Simulation summary

With HSE06 + SOC, we obtain for mobile electrons in Pd₂In₂O₇ pyrochlore a Seebeck coefficient S at T = 600 K and doping concentration 1e+18 cm⁻³ of -827 uV/K, a Seebeck coefficient S at T = 600 K and doping concentration 1e+19 cm⁻³ of -629 uV/K, a Seebeck coefficient S at T = 600 K and doping concentration 1e+20 cm⁻³ of -431 uV/K and a Seebeck coefficient S at T = 600 K and doping concentration 1e+21 cm⁻³ of -238 uV/K.

Calculations on mobile electrons in lautite (CuAsS) with HSE06 + SOC yield a Seebeck coefficient S at T = 600 K and doping concentration 1e+18 cm⁻³ of -557 uV/K, a Seebeck coefficient S at T = 600 K and doping concentration 1e+19 cm⁻³ of -393 uV/K, a Seebeck coefficient S at T = 600 K and doping concentration 1e+20 cm⁻³ of -216 uV/K and a Seebeck coefficient S at T = 600 K and doping concentration 1e+21 cm⁻³ of -67 uV/K.